- C3Hf2Nb (P-3m1, #164): r²SCAN phonon energy at 50% accumulation of the 77 K electrical resistivity 17 meV
- TiSiTe3 (R-3): r2SCAN+rVV10 rate of change of the band gap with pressure -40.6 meV/GPa, calculated band gap volume deformation potential 0.98 eV, calculated aV (lowest direct gap) 0.55 eV, logarithmic volume derivative of the magnetic moment 0.52, inverse volume compressibility 24.1 GPa
- zircon-type LuO4V (I4_1/amd, #141), point defect Vac(Lu): r2SCAN with HSE06 band edges (remark: further charges may be stable) (-1/-2) CTL above the VBM 1.78 eV, (-1/-2) CTL below the CBM 2.70 eV, (-2/-3) CTL above the VBM 1.91 eV, (-2/-3) CTL below the CBM 2.57 eV
- BN (F-43m), Mg on B's site: PBE0 (+1/0) CTL above the VBM 0.39 eV, (0/-1) CTL above the VBM 0.96 eV
- Lu2NbO8Ta (C2, #5), (1,1) superlattice: r²SCAN reciprocal of the direction-averaged inverse hole effective mass 1.818 m0
- CuPt2Y2 (Immm, #71): GGA-PBEsol incompressibility 127 GPa
- Ba3In2Sn4 (C2/m, #12): r²SCAN (remark: metallic, and in good metals electrons carry most of the heat) B/G 1.72, longitudinal speed of sound 3.25 km/s, transverse wave speed cT 1.86 km/s, average sound speed v_avg 2.06 km/s, Debye temperature θD 189 K, minimum lattice thermal conductivity κ_min 0.37 W/m-K
- La5RhGa2 (Pbam): r2SCAN+rVV10 incompressibility 49 GPa
- CSi (P3m1, #156): WC energy relative to the P63mc phase 1.09 meV per atom
- Sr4Fe3InO12 (Im-3m): r2SCAN+U ΔEf -2.21 eV atom⁻¹
- In2N8Sc3Y3 (P2/m, #10): GGA-PBEsol lattice parameter a 5.711 Å, unit-cell edge length b 3.312 Å, c lattice constant 10.89 Å, density 6.063 g/cm^3, average nearest-neighbor distance 2.309 Å, lattice angle β of the conventional cell 98.89 deg
- FPtTe2 (C2/m, #12): r2SCAN+rVV10 Vzz at the F nucleus 14.2 ×10²¹ V/m², fluorine electric field gradient (EFG) asymmetry parameter 0.05
- B2FLaO4 (Pbca, #61): r²SCAN vib. free energy (50 K) 100 meV per atom, vib. free energy (100 K) 98 meV per atom, vib. free energy (200 K) 89 meV per atom, vib. free energy (298 K) 74 meV per atom, vib. free energy (600 K) -3 meV per atom, vib. free energy (1000 K) -155 meV per atom
- CuGe4O12Tb2 (P-1, #2): r2SCAN+U mean atoms-in-molecules (AIM) charge on Tb 2.27 e, mean atoms-in-molecules (AIM) charge on Cu 1.29 e, mean atoms-in-molecules (AIM) charge on Ge 2.49 e, mean atoms-in-molecules (AIM) charge on O -1.32 e
- C2KO2Rb (Cmcm, #63), +3% uniaxial strain parallel to [010]: GGA-PBEsol conduction-band effective mass 0.65 m0
- Cl3HoTb (C2/m, #12): r2SCAN+rVV10 n-type DOS effective mass 3.0 m0, 300 K effective density of conduction-band states NC 1.3e+20 per cm³, energy difference between the first and second conduction bands 0.10 eV, hole mass 2.5 m0, DOS effective mass m*_DOS (holes) 5.8 m0, valence band effective density of states Nv at 300 K 3.5e+20 per cm³
- AlAuCaIn (Cmc2_1, #36): r²SCAN calcium 3d density of states at the Fermi energy per eV per calcium atom 0.31, gold 5d density of states at the Fermi energy per eV per gold atom 0.046, indium 5s density of states at the Fermi energy per eV per indium atom 0.031, indium 5p density of states at the Fermi energy per eV per indium atom 0.28, aluminum 3p density of states at the Fermi energy per eV per aluminum atom 0.26
- O7P2V (P1, #1): LDA calculated energy separation between the highest filled and lowest empty states 1.089 eV
- LuN2Ta (P6_3/mmc, #194): r²SCAN atomic volume 11.6 Å3/atom
- As2PdTi6 (P-62m, #189): r²SCAN abs. cross section per particle volume (small sphere in water, 400–700 nm) 14 μm²/μm³, abs. cross section per particle volume (small sphere in water, 700–1350 nm) 3.9 μm²/μm³
- 2H-MoS2, Se(S)-W(Mo) pair: HSE net magnetic moment of the defect with charge 0 0 μ_B
- ZrSiO4 (I41/amd), Mo substituting for Zr, 1 in 6: GGA-PBEsol ΔE_sub 7.46 eV
- MgAl2O4 (110) (Fd-3m) on a ZnSe (110) (F-43m) substrate: r2SCAN+rVV10 work of separation 0.99 J m-2, shortest interatomic distance across the interface 1.97 Å, interface dipole Δ -0.96 eV
- Ag2ZnSiS4 (Pc), Al on Si's site, in the growth that favours it most: r2SCAN with HSE06 band edges (remark: further charges may be stable) defect formation enthalpy with the Fermi energy at midgap 0.03 eV
- S (Cmme), at 2 GPa: HSE06+D3 lowest optical phonon frequency at Γ (imaginary shown as negative) 73.16 cm⁻¹
- DyGe2Rh (Immm, #71): r²SCAN CIELAB lightness L* 74, CIELAB a* 0.00, CIELAB b* 0.00, CIELAB chroma C* 0.00
- Zr2GaP (Cmcm): r²SCAN Vzz at the Ga nucleus -4.79 ×10²¹ V/m², gallium electric field gradient (EFG) asymmetry parameter 0.59, unsigned quadrupole coupling constant (QCC) of Ga 19.8 MHz, highest nuclear quadrupole resonance frequency of gallium 10.5 MHz, Vzz at the P nucleus -3.57 ×10²¹ V/m², phosphorus electric field gradient (EFG) asymmetry parameter 0.05
- AlIn4N5 (Cc, #9): r²SCAN atomic volume 14.4 Å3/atom
- CsRb3Bi2O5 (Cm): r2SCAN + spin-orbit coupling VB spin splitting 8 meV, valence-band spin-splitting coefficient α 0.06 eV Å, spin splitting ΔCB 120 meV
- AgGaNaPo4Tl (I-4, #82): HSE06+D3 magnetization M 0.00 μ_B/atom
- BaGeO3 (P-1, #2): r²SCAN second-order elastic constant C24 11.2 GPa, second-order elastic constant C25 -0.5 GPa, second-order elastic constant C26 2.3 GPa, second-order elastic constant C34 0.1 GPa, second-order elastic constant C35 0.7 GPa, second-order elastic constant C36 -1.5 GPa
- KO7P2Y (Cmcm, #63), mobile electrons: HSE06 + spin-orbit coupling Seebeck coefficient at 900 K and a carrier concentration of 1e+18 cm⁻³ -551 uV/K, Seebeck coefficient at 900 K and a carrier concentration of 1e+19 cm⁻³ -354 uV/K, Seebeck coefficient at 900 K and a carrier concentration of 1e+20 cm⁻³ -168 uV/K